crystal & space group & system & theory & remark & result \\
\hline
Pa$_4$VO$_{10}$ & R$\bar{3}$m & - & r2SCAN & - & absolute value of the spin moment μ$_S$ at the V site (SOC included) 1.72 Bohr magnetons; total spin moment (SOC included) 0.66 μB per formula unit \\
DyS & Fm$\bar{3}$m & - & r2SCAN & - & ρ 7.76 g/cm³; DOS(E$_F$) 0.42 per eV per atom \\
KNaCuSi$_4$O$_{10}$ & P$\bar{1}$ & - & r2SCAN shifted to the HSE06 gap & - & E$_{onset}$ (direct absorption, α = 1/μm) 5.08 eV; calculated excess of the optical onset over the energy gap 0.57 eV; E$_{onset}$ (direct absorption, α = 10/μm) 6.58 eV; α at 589 nm (direct transitions only) 0.00 per μm; ideal solar conversion efficiency of a 0.5 micron thick PV cell without phonon-assisted absorption 0.0 % \\
CsCoNp$_2$S$_4$ & Cmcm & - & r2SCAN & - & calculated bandgap energy 0.00 eV \\
MgSc$_2$SnO & P4/mmm & - & MACE-MPA-0 (machine-learned potential) & - & frequency of the lowest Γ-point optical mode (negative values denote imaginary frequencies) -39.87 1/cm \\
BaHf$_2$O$_5$ & C2/m & vacancy on the Ba sublattice ($\mathrm{V_{Ba}}$), site 2a at 0 0 0 & r2SCAN with HSE06 band edges & - & photoluminescence linewidth at 300 K for recombination of a conduction-band electron with the defect in charge state -1 0.66 eV \\
AgCrSnSe4 & Imma & at 300 K & r2SCAN & - & cubic anharmonic force as a percentage of the harmonic force at classical thermal displacements 19; four-phonon share of heat-carrying phonon scattering in per cent 9; 100 × κ$_C$/(κ$_P$ + κ$_C$) 5 \\
GdBi$_2$O$_4$Br & P4/mmm & - & HSE06 & - & calculated bandgap energy 2.24 eV \\
PdTe & Fm-3m & - & r2SCAN & - & elastic tensor component C$_{11}$ 209 GPa; elastic tensor component C$_{12}$ 49.0 GPa; elastic tensor component C$_{44}$ 9.3 GPa \\
C$_{17}$H$_{16}$N$_2$ & P$\bar{1}$ & vacancy on the C sublattice ($\mathrm{V_{C}}$), site 2i at 0.15 0.85 0.67 & r2SCAN+rVV10 with HSE06 band edges & - & transition level ε(0/-1) measured from the VBM 3.25 eV; transition level ε(0/-1) measured down from the CBM 0.33 eV \\
AcGaO$_3$ & Pm$\bar{3}$m & - & r2SCAN & - & Ac 5f orbital occupancy per atom 0.4; actinium 5f band centre (filled states only, valence band top at zero) -1.98 eV; O 2p orbital occupancy per atom 4.8; oxygen 2p band centre (filled states only, valence band top at zero) -1.73 eV \\
CuAu (101) in contact with Mo$_5$Si$_3$ (101) (W5Si3 type) & - & - & r2SCAN+rVV10 & - & interface separation energy 3.08 J/m²; work of adhesion (lesser of the work of separation and twice the metal surface energy) 2.81 J/m²; wetting angle θ 0 deg; separation between the metal and substrate slabs 1.85 angstrom \\
ScMn$_2$Al$_5$ & I4/mmm & - & PBEsol+SOC & - & calculated bandgap energy 0.00 eV \\
full-Heusler MnFe$_2$Si & - & - & rMS-RPBEl & doubtful: it includes the strain energy of another functional's geometry & formation energy per atom -0.34 eV per atom \\
Sr$_2$Bi$_2$O$_5$ & P2$_1$/m & at 300 K & r2SCAN & - & cutoff frequency for 50% of the phonon heat transport in 100 nm grains 46 1/cm; cutoff frequency for 90% of the phonon heat transport in 100 nm grains 166 1/cm \\
Fe$_3$Pd$_5$ & Cmmm & - & r2SCAN & - & volume dependence of the magnetic moment, ∂ln m/∂ln V 0.28; bulk modulus −V(∂P/∂V) 179 GPa \\
Nb$_8$FeCo$_7$Si$_8$ & Fmm2 & close pair & GAM & doubtful: it includes the strain energy of another functional's geometry & defect–defect interaction energy (negative if attractive) -0.036 eV \\
Cu$_2$MnTi$_2$O$_8$ & C2/m & - & r2SCAN+U & - & formation energy per atom -2.15 eV per atom \\
β-In$_{0.25}$Al$_{0.75}$GaO$_3$/β-Ga$_{0.75}$Al$_{1.25}$O$_3$ on a (010) β-Ga$_2$O$_3$ substrate & - & - & a dielectric-dependent hybrid + SOC & this method failed a lab check: barrier for holes & ΔE$_v$ (first layer relative to the second layer) 0.054 eV \\
SrHgPb & P6$_3$mc & - & r2SCAN & - & Fermi-level DOS including spin-orbit effects 0.16 per eV per atom \\
Sr$_2$Sc$_2$Ge$_2$O & I4/mmm & - & r2SCAN & - & average QTAIM atomic volume of Sr 20.9 Å³; average QTAIM atomic volume of Sc 11.3 Å³; average QTAIM atomic volume of Ge 40.1 Å³; average QTAIM atomic volume of O 13.6 Å³ \\
Ag$_2$SnTiTe$_4$ & Fmm2 & - & PBEsol & - & cell volume per atom 32.3 Å^3/atom \\
Ba$_2$Bi$_2$Se$_5$ & P$\bar{3}$m1 & Te replacing Se ($\mathrm{Te_{Se}}$) (next to 3 Bi), 1 in 20 & LDA & doubtful: it includes the strain energy of another functional's geometry & substitutional energy 0.15 eV \\
Rb$_4$PrAc$_3$O$_8$ & R$\bar{3}$m & - & r2SCAN & - & shortest Pr–O distance 2.48 angstrom; shortest Ac–O distance 2.53 angstrom; shortest Rb–O distance 3.01 angstrom \\
BeCd$_4$Se$_3$Te$_2$ & Imm2 & at 3 GPa & PET-OMat-S (machine-learned potential) & - & frequency of the lowest Γ-point optical mode (negative values denote imaginary frequencies) 22.40 1/cm \\
C16H14Br2S2 & P1 & - & r2SCAN+rVV10 & - & conduction-band effective mass 13° off the ac-plane normal 1.1 m₀; effective mass of electrons at an angle of 12° to the crystallographic a axis 3.2 m₀ \\
Ca$_2$LaAgF$_8$ & I4/mmm & - & r2SCAN shifted to the HSE06 gap & - & RI (long-wavelength limit) 1.53; high-frequency dielectric constant 2.35; n at 589 nm 1.54; optical birefringence (λ → ∞) 0.006; birefringence at 589 nm 0.006; Abbe's number 83 \\
In$_3$Ga$_2$AlAs$_6$ & C222 & - & r2SCAN & without LO-TO splitting & maximum zone-center phonon frequency (no LO-TO splitting) 342 1/cm \\
CuIn5Se4S4 & F-43m & - & r2SCAN & - & cell volume per atom 23.9 Å^3/atom \\
Pt$_2$HfAl & P6$_3$/mmc & - & r2SCAN & - & ρ × λ (worst axis) 35.3 ×10⁻¹⁶ Ω m² \\
Ag$_2$TeSe$_2$S & Cc & - & HSE06 + SOC & - & ratio of electrical conductivity to relaxation time at 600 K without doping 4.4e-05 ×10¹⁸ per Ω m s; ratio of electrical conductivity to relaxation time at 900 K without doping 0.0048 ×10¹⁸ per Ω m s \\
moganite (SiO$_2$) & - & Cu interstitial ($\mathrm{Cu_{i}}$) & r2SCAN with HSE06 band edges & - & zero-phonon energy for hole capture at a centre of charge -1 6.16 eV; emission peak energy for radiative hole capture in charge state -1 4.42 eV \\